Calculated properties

BeGa2SiN4 (Pmn21)
functional: r²SCAN
total spin moment per formula unit: 0.00 μB

Sr2MgAlN3 (P41)
functional: r²SCAN
total spin moment per formula unit: 0.00 μB

GdNi4Si (Cmmm, no. 65)
functional: r²SCAN
total spin moment per formula unit: 7.10 μB

KNa5H4F2 (P-3m1)
functional: r²SCAN+rVV10
total spin moment per formula unit: 0.00 μB

NiSc3I3 (P21/m, no. 11)
functional: r²SCAN+rVV10
total spin moment per formula unit: 0.00 μB

YSiB (P-6m2, no. 187)
functional: r²SCAN
total spin moment per formula unit: 0.00 μB

Nb6MnIn (Pm-3)
functional: r²SCAN
total spin moment per formula unit: 0.46 μB

HfCuAg2 (Pmmn, no. 59)
functional: r²SCAN
total spin moment per formula unit: 0.00 μB